Computed values

Task: estimate the DFT-HSE06 result for cubic Ca$_6$Ge$_2$O (Fm-3m).
Answer: formation energy per atom -1.0 eV per atom

Q: What does rMS-RPBEl give for orthorhombic Ti$_3$VN$_4$ (Cmmm)?
A: The formation energy per atom is -1.4 eV per atom.